Calculated properties

| Crystal | Space group | Theory | Lowest q = 0 optical phonon frequency ν$_{opt}$ (minus sign if imaginary) [cm⁻¹] | Average κ$_L$ at 300 K [W m-1 K-1] | Phonon thermal conductivity perpendicular to the c-axis at 300 K [W m-1 K-1] | c-axis lattice thermal conductivity at 300 K [W m-1 K-1] | Tr(κ$_L$)/3 at 300 K with zero isotopic mass variance [W m-1 K-1] |
|---|---|---|---|---|---|---|---|
| Be$_3$CdZn$_3$Se$_7$ | #160 | r2SCAN | 27.79 | 8.406 | 10.14 | 4.934 | 8.856 |